Computed values

Within PBEsol, orthorhombic RhFeBi2O8 (Cmmm, no. 65) (remark: doubtful) is found to have a unit cell volume (Z = 2) of 291.5 Å³ and a volume per atom of 12.15 Å³.
Within TM, rhombohedral Ti2IrAl3 (R-3m, no. 166) is found to have a unit cell volume (hexagonal axes, 18 atoms) of 274.1 Å³ and a volume per atom of 15.23 Å³.
As3Sb (Pm) was studied in PBEsol, where its unit cell volume (Z = 1) equals 93.16 Å³.
orthorhombic Zr2CoAuIn (Cmmm, no. 65) was studied in MACE-MPA-0 (machine-learned potential), where its unit cell volume (Z = 4) equals 383.8 Å³.
Within PBEsol, monoclinic Cd4SeSPo2 (C2, no. 5) is found to have a unit cell volume of 502.0 Å³ and a number of formula units Z of 2.
V6InSb (Pm-3) was studied in r2SCAN, where its unit cell volume equals 126.6 Å³, its number of atoms in the cell equals 8 and its volume per atom equals 15.82 Å³.
trigonal CsV3O8 (P-3m1, no. 164) was studied in r2SCAN, where its unit cell volume equals 208.9 Å³ and its number of formula units Z equals 1.
monoclinic Sr2YScCu4Zn4 (C2/m, no. 12) was studied in PET-OMat-S (machine-learned potential), where its unit cell volume (Z = 2) equals 501.3 Å³.